Within r²SCAN+rVV10, tetragonal Li4BaBi2Te (P4/mmm, no. 123) is found to have an E_form of -0.93 eV atom⁻¹.
Within GGA-PBEsol, tetragonal ordered Sn0.5Si0.5C (P-4m2, no. 115) is found to have a static k value of 12.3.
Within r²SCAN, averaged at 300 K, tetragonal SnMoO4 (I41/a, no. 88) is found to have an average effective mass of holes of 1.03 m₀.
tetragonal Hf2Mo3Zn (P4/mmm, no. 123) was studied in r²SCAN, where its crystallographic density Dx equals 11.42 g cm⁻³, its energy of cohesion equals 5.29 eV atom⁻¹ and its Fermi-level density of states equals 0.841 per eV per atom.
Within r²SCAN, trigonal PtCu2Al (P-3m1, no. 164) is found to have a lowest zone-center optical phonon frequency (negative if imaginary) of 72.01 cm⁻¹.
Within DD-RSH-CAM with spin-orbit coupling, orthorhombic ordered Sn0.5Ge0.5Se (Pmc21, no. 26) is found to have a calculated E_gap of 1.04 eV.
Within GGA-PBEsol, hexagonal Ta3GaB4 (P-6m2, no. 187) is found to have an ω_log of 26.8 meV, a defect-free London length λL of 39 nm, a ξ_clean of 1565 nm and an electron–phonon coupling constant times mean square phonon energy of 822 meV².
Within GGA-PBE, monoclinic YCo2B2 (C2/c, no. 15) is found to have a crystallographic density Dx of 6.38 g cm⁻³, an energy relative to the most stable decomposition products of 50 meV/atom, an energy of cohesion of 5.87 eV atom⁻¹ and a Fermi-level density of states of 0.61 per eV per atom.
Within PW91, the (11-20) surface of ScInN2 (P3m1) (5.3 Å film) is found to have a CBM depth below vacuum of 3.54 eV.
In the lab, SiC (F-43m) shows a band gap of 2.3 eV (β (cubic, 3C)). Within PBE+D3(BJ), β-SiC is found to have a calculated E_gap of 1.58 eV.
Within r²SCAN, rhombohedral Gd2Cu10P7 (R-3m, no. 166) (remark: the magnetic order is undecided) is found to have a maximum atomic magnetic moment μ_max of 7.03 μ_B, a magnetic polarization J of 0.00 T, a magnitude of the spin polarisation P at the Fermi energy of 0.0 % and a lowest energy among non-FM spin configurations, referenced to FM of -1 meV per magnetic atom.
As substituting for C (site 6 of 6) in ZrSiC2 (P3m1) (1 in 18) was studied in GGA-PBEsol (remark: doubtful: the moment doesn't fit the electron count, so bands are partly filled on this k-mesh), where its net magnetic moment of the simulation cell (spin only) equals 0.624 μ_B and its highest spin magnetic moment among all atomic sites equals 0.093 μ_B.
ZrIBr (Pnma) was studied in HSE, where its calculated direct band gap equals 0.93 eV.
orthorhombic Cd4PI5 (Pmm2, no. 25) was studied in r²SCAN+rVV10, where its E_form equals -0.55 eV atom⁻¹.
Within G0W0 with spin-orbit coupling, triclinic Lu4Nb3VO16 (P1, no. 1) is found to have a calculated E_gap of 4.99 eV.
Within GGA-PBE, RbPdPS4 (I4/mcm) is found to have a calculated E_gap of 1.48 eV.